Calculated properties

Ca4Al6O13 in I-43m | r2SCAN | magnitude of the Al quadrupole coupling constant 0.980 MHz | highest nuclear quadrupole resonance frequency of aluminum 0.294 MHz
monoclinic C₁₆H₁₄BrNO₄ in P2₁ | r2SCAN+rVV10 | magnitude of the Br quadrupole coupling constant 555 MHz | highest nuclear quadrupole resonance frequency of bromine 278 MHz
orthorhombic ordered Hf₀.₅Zr₀.₅Pd in Pmc2₁ | r2SCAN | magnitude of the Zr quadrupole coupling constant 28.4 MHz | highest nuclear quadrupole resonance frequency of zirconium 7.95 MHz
Y2PdGa in Amm2 | r2SCAN | magnitude of the Ga quadrupole coupling constant 26.9 MHz | highest nuclear quadrupole resonance frequency of gallium 13.5 MHz
trigonal rubidium sodium uranium bromide RbNaUBr₆ in P3̄1c | r2SCAN+U | magnitude of the Na quadrupole coupling constant 0.168 MHz | highest nuclear quadrupole resonance frequency of sodium 0.084 MHz | V_zz(Br) 9.40 ×10²¹ V/m² | η of the EFG at Br 0.43 | magnitude of the Br quadrupole coupling constant 70.2 MHz | highest nuclear quadrupole resonance frequency of bromine 36.1 MHz
TiCu4ZnGa2 in P4/mmm | r2SCAN | magnitude of the Cu quadrupole coupling constant 5.37 MHz | highest nuclear quadrupole resonance frequency of copper 2.74 MHz | V_zz(Zn) 2.46 ×10²¹ V/m² | η of the EFG at Zn 0.00 | magnitude of the Zn quadrupole coupling constant 7.25 MHz | highest nuclear quadrupole resonance frequency of zinc 2.17 MHz
tetragonal Ba₂MgAg₇ intermetallic in P4̄m2 | r2SCAN | magnitude of the Mg quadrupole coupling constant 1.54 MHz | highest nuclear quadrupole resonance frequency of magnesium 0.462 MHz
Ca3Ga2Si3O12 in Ia-3d | r2SCAN | magnitude of the Ga quadrupole coupling constant 10.9 MHz | highest nuclear quadrupole resonance frequency of gallium 5.45 MHz | V_zz(Si) -1.48 ×10²¹ V/m² | η of the EFG at Si 0.00 | V_zz(O) 7.55 ×10²¹ V/m² | η of the EFG at O 0.47
orthorhombic InCm₂SbO₇ in Imma | r2SCAN | magnitude of the Sb quadrupole coupling constant 155 MHz | highest nuclear quadrupole resonance frequency of antimony 45.6 MHz
cubic Sr₁₂Cu₆In intermetallic in Im3̄ | r2SCAN | magnitude of the Cu quadrupole coupling constant 16.6 MHz | highest nuclear quadrupole resonance frequency of copper 8.37 MHz | V_zz(In) 0.00 ×10²¹ V/m²
trigonal Sb(SO₄)₂ in P3̄m1 | r2SCAN+rVV10 | magnitude of the S quadrupole coupling constant 9.25 MHz | highest nuclear quadrupole resonance frequency of sulfur 4.63 MHz
Sc4SiC2S in P-6m2 | r2SCAN | magnitude of the S quadrupole coupling constant 4.39 MHz | highest nuclear quadrupole resonance frequency of sulfur 2.20 MHz
trigonal magnesium scandium neptunium oxide MgScNpO₆ in P3̄1c | r2SCAN | magnitude of the O quadrupole coupling constant 2.20 MHz | highest nuclear quadrupole resonance frequency of oxygen 0.626 MHz
tetragonal Nb₈PdGe₂Sb₄ in I4̄2m | r2SCAN | magnitude of the Pd quadrupole coupling constant 14.2 MHz | highest nuclear quadrupole resonance frequency of palladium 4.25 MHz | V_zz(Ge) 10.0 ×10²¹ V/m² | η of the EFG at Ge 0.17 | magnitude of the Ge quadrupole coupling constant 47.4 MHz | highest nuclear quadrupole resonance frequency of germanium 7.88 MHz
orthorhombic cesium barium iodide CsBa₂I₅ in Immm | r2SCAN+rVV10 | magnitude of the Ba quadrupole coupling constant 25.7 MHz | highest nuclear quadrupole resonance frequency of barium 14.0 MHz
monoclinic CaGe(PO₄)₂ in C2/m | r2SCAN | magnitude of the Ge quadrupole coupling constant 23.9 MHz | highest nuclear quadrupole resonance frequency of germanium 3.96 MHz | V_zz(P) -3.31 ×10²¹ V/m² | η of the EFG at P 0.04